Simulation summary

MgCdZnWO6 (R3, no. 146) was studied in DFT-PBEsol, where its lowest optical phonon at the zone centre (negative if imaginary) equals 53.91 cm⁻¹, its mean electronic relative permittivity equals 5.223, its long-wavelength refractive index (mean over directions) equals 2.285 and its birefringence (extraordinary less ordinary index) equals -0.054.
Rh2ZnSi (P4/mmm, no. 123) was studied in AM05, where its lowest optical phonon at the zone centre (negative if imaginary) equals 101.1 cm⁻¹.